Calculated properties

formula  theory  result
Sr₀.₅Ba₀.₅TiO₃/SrSnO₃ heterojunction, pseudomorphic on SrSnO₃(001)  a dielectric-dependent hybrid+SOC  barrier height for holes going from Sr0.5Ba0.5TiO3 to SrSnO3 1.037 eV; theoretical band gap of Sr0.5Ba0.5TiO3 3.138 eV; theoretical band gap of SrSnO₃ 4.281 eV
ZnTe₀.₁₈₇₅Se₀.₈₁₂₅/Ge heterojunction, pseudomorphic on Ge(110)  HSE06+SOC  barrier height for holes going from ZnTe0.1875Se0.8125 to Ge -1.164 eV; theoretical band gap of ZnTe0.1875Se0.8125 2.020 eV; theoretical band gap of Ge 0.716 eV
K₀.₅Na₀.₅Ta₀.₂₅Nb₀.₇₅O₃/Ba₀.₅Pb₀.₅Ti₀.₇₅Ge₀.₂₅O₃ heterojunction, pseudomorphic on K₀.₅Na₀.₅Ta₀.₂₅Nb₀.₇₅O₃(001)  a dielectric-dependent hybrid+SOC  barrier height for holes going from K₀.₅Na₀.₅Ta₀.₂₅Nb₀.₇₅O₃ to Ba₀.₅Pb₀.₅Ti₀.₇₅Ge₀.₂₅O₃ -0.943 eV; theoretical band gap of K₀.₅Na₀.₅Ta₀.₂₅Nb₀.₇₅O₃ 3.202 eV; theoretical band gap of Ba₀.₅Pb₀.₅Ti₀.₇₅Ge₀.₂₅O₃ 2.629 eV
Al₀.₄₃₇₅In₀.₅₆₂₅P/AlAs heterojunction, pseudomorphic on GaAs(110)  HSE06+SOC  barrier height for holes going from Al0.4375In0.5625P to AlAs -0.129 eV; theoretical band gap of Al0.4375In0.5625P 2.103 eV; theoretical band gap of AlAs 1.969 eV